Computed values

crystal & symmetry & theory & density of states within about 0.4 eV of the Fermi level [states/eV per atom] & spin polarisation near the Fermi level [%] & largest spin moment on one atom [μB] \\
\hline
cubic Ca1 O12 V7 & Im-3, No. 204 & r²SCAN & 0.498 & 100 & 2.086 \\